| compound | space group | system | method | result |
|---|---|---|---|---|
| rhombohedral Al4Ge2PtY | R-3m, rhombohedral | - | DFT-r2SCAN | average Bader volume of Y 16.4 Å3; average Bader volume of Pt 39.7 Å3; average Bader volume of Al 7.6 Å3; average Bader volume of Ge 34.5 Å3 |
| monoclinic C3H9N9O | P2_1, monoclinic | - | r2SCAN+rVV10 | distance to the convex hull 94 meV per atom; cohesion energy 4.35 eV per atom; density ρ 1.68 g/cc |
| β-tellurium trioxide | - | Be dopant on a Te site (Be_{Te}), 1 of 8 replaced | optB88-vdW | total spin magnetic moment of the cell 4 μ_B; highest spin moment of any atom 0.499 μ_B |
| cubic BaCsH6Rh | F-43m, cubic | - | DFT-r2SCAN | electron band mass 1.10 mₑ |